Simulation summary

Task: estimate the PET-OMat-S (machine-learned potential) result for BaLi₂GeS₃Se [Cm].
Answer: softest optical mode frequency at q = 0 (negative if unstable) 76.82 cm⁻¹

Q: What does DFT (r2SCAN) give for Pt₉YSb₂ [P4/mmm]?
A: The rigidity modulus is 45.6 GPa, the modulus of elasticity is 127 GPa, the Poisson ratio is 0.39, the density is 17.2 g cm⁻³, the inverse volume compressibility is 201 GPa and the A^U is 0.25.

Task: estimate the r2SCAN+rVV10 result for amorphous Si91B9 oxynitride with 90% N (remark: a learned potential made the glass).
Answer: longitudinal sound velocity vl 9.79 km s⁻¹ and transverse sound velocity 5.66 km s⁻¹

Task: estimate the r2SCAN+rVV10 result for C₅H₄O₂N₄ [P1̄].
Answer: CBM effective mass 4.50 mₑ

Task: estimate the DFT (r2SCAN) result for ZnHgRbF₆ [P4₂/mmc].
Answer: signed spin polarisation of the current (majority +, minority −) 0.00 %, minimum plasma frequency over all directions 2.65 eV, max. eigenvalue of the ωp tensor 2.69 eV, ρ0λ 26.8 10⁻¹⁶ Ω m², minimum ρλ over the transport axes 26.4 10⁻¹⁶ Ω m² and resistivity × electron MFP, worst axis 27.1 10⁻¹⁶ Ω m²

Q: What does r2SCAN+rVV10 give for TlInO2 [R-3m]?
A: The calculated Kane energy EP of the lowest direct interband transition is 3.94 eV.

Task: estimate the hybrid DFT (HSE06) result for FeCu₂Br₄ [I4̄2m].
Answer: calculated direct band gap 2.70 eV

Task: estimate the DFT (r2SCAN) result for Al₂Nb₃TiC₂ [P3m1].
Answer: K0 176 GPa

Task: estimate the DFT (r2SCAN) result for the (100) surface of Cu2MnSiS4 [I-42m] (5.3 Å film).
Answer: surface energy per unit area 0.58 J/m^2

Q: What does DFT (PBEsol) give for a neutral interstitial H atom (Hᵢ) in RhZr₆Sb₂ [P31m] (27-site supercell, all Δμ = 0 relative to the elemental phases)?
A: The E_form is -0.70 eV.

Task: estimate the DFT (r2SCAN) result for a (101̄)-oriented surface of dicalcium hexaborate (Ca₂B₆O₁₁) [P2₁/c].
Answer: surface energy per unit area 0.80 J/m^2

Task: estimate the DFT (PBEsol) result for a substitutional Al impurity at the Sn site (Al_Sn) (site 4 of 5) in ordered Sn₀.₅Ge₀.₄Si₀.₁ [C2] (substituted fraction x = 1/15) (remark: doubtful: it relaxed to a cell whose proportions differ from the given one's by over 8%).
Answer: near-Fermi-level density of states (DOS, window half-width ≈ 0.4 eV) 0.157 states/eV per atom

Q: What does DFT (r2SCAN) give for Pt₂Rh₆Co [C2/m]?
A: The electric field gradient Vzz at Co is 4.57 ×10²¹ V/m², the electric field gradient asymmetry η at the cobalt nucleus is 0.35, the unsigned quadrupole coupling constant (QCC) of Co is 46.5 MHz and the Co NQR frequency ν_NQR (highest line) is 9.83 MHz.

Q: What does DFT (PBEsol) give for SrMn2Sn2 [I4/mmm]?
A: The average volume per atom is 22.9 Å3/atom.

Q: What does DFT (r2SCAN) give for N on O's site next to N on O's site in cubic Sc2O3 [Ia-3] (remark: the host may rearrange around N_O–N_O(+4))?
A: The E(3+/4+) - E_VBM is 0.28 eV.

Task: estimate the PBEsol+DMFT at 600 K with a fixed double counting result for FeMn₂Ge₃ [P2₁2₁2₁] (double counting: fixed, bands: pbesol, kelvin: 600).
Answer: DMFT magnetic-ion character of the band-edge states (lesser of the two edge values, 0 if there is no gap or a broad band defines it) 0.00 %

Task: estimate the DFT (r2SCAN) result for GaPtMg₂Ba [I4mm].
Answer: formation energy from the elements -0.57 eV atom⁻¹

Q: What does DFT (r2SCAN) give for Ag₄Y₃ [I4/mmm]?
A: The per-atom electron population of the occupied Y(4d) states is 2.2, the barycentre of the filled part of the Y 4d band referenced to the Fermi energy is -1.65 eV, the per-atom electron population of the occupied Ag(4d) states is 9.8 and the barycentre of the filled part of the Ag 4d band referenced to the Fermi energy is -5.11 eV.

Task: estimate the DFT (r2SCAN) result for Ga₃CuPt₄Ba₂ [P4̄m2].
Answer: electric field gradient Vzz at Ba -1.00 ×10²¹ V/m², electric field gradient asymmetry η at the barium nucleus 0.86, unsigned quadrupole coupling constant (QCC) of Ba 5.73 MHz, Ba NQR frequency ν_NQR (highest line) 3.20 MHz, electric field gradient Vzz at Cu 0.73 ×10²¹ V/m² and electric field gradient asymmetry η at the copper nucleus 0.00

Task: estimate the r2SCAN+rVV10 result for AcCd3P3 [P63/mmc].
Answer: average volume per atom 25.0 Å3/atom

Task: estimate the DFT (r2SCAN) result for Ni₆Sr₂B [Fm3̄m].
Answer: per-atom electron population of the occupied Ni(3d) states 9.0, barycentre of the filled part of the Ni 3d band referenced to the Fermi energy -1.33 eV, per-atom electron population of the occupied B(2p) states 2.9 and barycentre of the filled part of the B 2p band referenced to the Fermi energy -3.62 eV

Task: estimate the DFT (r2SCAN) result for IrMo₂Ti₃ [Cmmm].
Answer: Im ε_inter at ħω = 3 eV 19 and Im ε_inter at ħω = 5 eV 13

Q: What does r2SCAN with HSE06 band edges give for a P vacancy (V_P) in ordered Ga₀.₂Al₀.₈P [Imm2] (Wyck. 2b, frac. coords. 0 0.5 0.75) (remark: further charges may be stable)?
A: The free-to-bound emission linewidth at 300 K (hole capture in charge state -1) is 0.38 eV.

Q: What does optB88-vdW give for GaAu₃Ca₂ [Cm]?
A: The near-Fermi-level density of states (DOS, window half-width ≈ 0.2 eV) is 0.543 states/eV per atom.